First-principles data

With r²SCAN shifted to the HSE06 gap, we obtain for WErO₄Cl in C2/m a long-wavelength index of refraction of 1.90, an electronic dielectric constant of 3.60, a refractive index at 589 nm of 1.93, an optical birefringence (λ → ∞) of 0.096, a Δn at 589 nm of 0.104 and an Abbe no. of 36.
Calculations on Tl₅SbS₄Cl₂ in Amm2 with r²SCAN+rVV10 shifted to the HSE06 gap yield a long-wavelength index of refraction of 2.52, an electronic dielectric constant of 6.37, a refractive index at 589 nm of 2.92, an optical birefringence (λ → ∞) of 0.281, a Δn at 589 nm of 0.762 and a lowest photon energy with direct absorption coefficient α_dir ≥ 1 μm⁻¹ of 2.26 eV.